compound	space group	method	figure of merit zT at 600 K and optimal hole doping, with κl scaled from its 300 K value
Li2SnS3	Cc	derived from AMSET without the carriers' screening of phonons (r²SCAN's bands fitted to HSE06's, with spin-orbit coupling), and from the phonons' Boltzmann equation (r²SCAN)	0.0454
Sc2GeTe4	No. 12	derived from AMSET without the carriers' screening of phonons (r²SCAN's bands fitted to HSE06's, with spin-orbit coupling), and from the phonons' Boltzmann equation (r²SCAN+rVV10)	0.599